Calculated properties

| formula | symmetry | case | method | result |
|---|---|---|---|---|
| MoN2 (molybdenum dinitride) | #194 | holes | HSE06+SOC | peak relaxation-time-normalized power factor at 300 K with S at least 100 μV K⁻¹ in absolute value 6.8 ×10¹⁰ W/(m K² s) |
| (010)-oriented LaAgIn2 surface | #63 | La-terminated, with 2 In beneath | r²SCAN | surface formation energy 0.79 J/m2 |